Calculated properties

optB86b-vdW run on S3Si2 (space group #148) finished: cell volume V (hexagonal axes, 30 atoms) = 681.3 Å³, volume per atom = 22.71 Å³
DFT (PBE) run on GdPtHgCd (space group F-43m) finished: cell volume V (Z = 4) = 349.2 Å³